Calculated properties

shandite-type Ni$_{3}$Sn$_{2}$S$_{2}$ by PBEsol → ρ$_{el}$-ph (T = 300 K, lowest-resistivity direction) 33.94 μΩ·cm, resistivity anisotropy ρ$_{max}$/ρ$_{min}$ 2.29, phonon contribution to the electrical resistivity at 77 K (Ziman formula) 7.07 μΩ·cm, relative temperature coefficient of the electron-phonon resistivity, d(ln ρ)/dT, at room temperature 0.364 % per K, electron mean free time in the Drude model at room temperature 11.8 fs, plasma frequency (PBEsol) 3.16 eV
D019 Ti$_{3}$Ga by r2SCAN → ρ$_{el}$-ph (T = 300 K, lowest-resistivity direction) 29.13 μΩ·cm
CeNi$_{4}$Ga in Cmmm by PBEsol → ρ$_{el}$-ph (T = 300 K, lowest-resistivity direction) 23.46 μΩ·cm, resistivity anisotropy ρ$_{max}$/ρ$_{min}$ 1.70, phonon contribution to the electrical resistivity at 77 K (Ziman formula) 4.74 μΩ·cm, relative temperature coefficient of the electron-phonon resistivity, d(ln ρ)/dT, at room temperature 0.36 % per K, electron mean free time in the Drude model at room temperature 17.1 fs, plasma frequency (PBEsol) 3.14 eV
CaHg$_{2}$ in P6/mmm by PBEsol → ρ$_{el}$-ph (T = 300 K, lowest-resistivity direction) 18.57 μΩ·cm, resistivity anisotropy ρ$_{max}$/ρ$_{min}$ 1.81, ρ(300 K) for 8 nm × 8 nm wire 27.8 μΩ·cm
LiPd2Cd in P4/mmm by r2SCAN → ρ$_{el}$-ph (T = 300 K, lowest-resistivity direction) 3.36 μΩ·cm, resistivity anisotropy ρ$_{max}$/ρ$_{min}$ 1.38, phonon contribution to the resistivity at 77 K (Ziman formula, r2SCAN meta-GGA) 0.74 μΩ·cm, phonon-limited (1/ρ)(dρ/dT) at room temperature from r2SCAN 0.359 % per K, Drude relaxation time at room temperature (r2SCAN) 27.0 fs, unscreened plasma frequency ω$_{p}$ from the r²SCAN functional 6.64 eV
ThB2C in Pmma by PBEsol → ρ$_{el}$-ph (T = 300 K, lowest-resistivity direction) 12.79 μΩ·cm, resistivity anisotropy ρ$_{max}$/ρ$_{min}$ 1.46, phonon contribution to the electrical resistivity at 77 K (Ziman formula) 1.14 μΩ·cm, relative temperature coefficient of the electron-phonon resistivity, d(ln ρ)/dT, at room temperature 0.497 % per K, electron mean free time in the Drude model at room temperature 22.2 fs, plasma frequency (PBEsol) 3.74 eV
RbRu$_{2}$P$_{2}$ in I4/mmm by r2SCAN → ρ$_{el}$-ph (T = 300 K, lowest-resistivity direction) 16.38 μΩ·cm, resistivity anisotropy ρ$_{max}$/ρ$_{min}$ 6.18, phonon contribution to the resistivity at 77 K (Ziman formula, r2SCAN meta-GGA) 2.37 μΩ·cm, phonon-limited (1/ρ)(dρ/dT) at room temperature from r2SCAN 0.406 % per K, Drude relaxation time at room temperature (r2SCAN) 20.0 fs, unscreened plasma frequency ω$_{p}$ from the r²SCAN functional 3.28 eV
BaIr$_{2}$In$_{6}$Ga$_{3}$ in P6/mmm by PBEsol → ρ$_{el}$-ph (T = 300 K, lowest-resistivity direction) 23.27 μΩ·cm, resistivity anisotropy ρ$_{max}$/ρ$_{min}$ 1.27, phonon contribution to the electrical resistivity at 77 K (Ziman formula) 5.48 μΩ·cm, relative temperature coefficient of the electron-phonon resistivity, d(ln ρ)/dT, at room temperature 0.347 % per K, electron mean free time in the Drude model at room temperature 19.0 fs, plasma frequency (PBEsol) 3.08 eV